When Y5Ru2Ge (I4/mcm) (wavelength: 633, thickness: 10) is calculated with PBEsol, the CIE 1976 colour parameter b* is 1, the chroma is 2, the solar absorptance of a flat surface is 40 %, the visible light transmission (VLT) at 10 nm film thickness is 22 %, the energy width of the hyperbolic regime is 0.00 eV and the polarization contrast in reflectance at 633 nm is 7 points.
We ran PBEsol on platinum germanide (Pt2Ge) (I4/mmm, no. 139) (wavelength: 800, thickness: 10) and found that its CIE 1976 colour parameter b* is 7, its chroma is 7, its solar absorptance of a flat surface is 36 %, its visible light transmission (VLT) at 10 nm film thickness is 30 %, its energy width of the hyperbolic regime is 0.00 eV and its polarization contrast in reflectance at 800 nm is 31 points.
We ran PBEsol on intermetallic KNi2In9 (P6/mmm, no. 191) (wavelength: 633, thickness: 10) and found that its CIE 1976 colour parameter b* is 1, its chroma is 1, its solar absorptance of a flat surface is 30 %, its visible light transmission (VLT) at 10 nm film thickness is 18 %, its energy width of the hyperbolic regime is 0.00 eV and its polarization contrast in reflectance at 633 nm is 14 points.
When K3Cu3S4 (P-6m2) (wavelength: 633, thickness: 10) is calculated with r2SCAN, the CIE 1976 colour parameter b* is 23, the chroma is 28, the solar absorptance of a flat surface is 66 %, the visible light transmittance of a 10 nm thick film is 92 % and the energy width of the hyperbolic regime is 0.99 eV.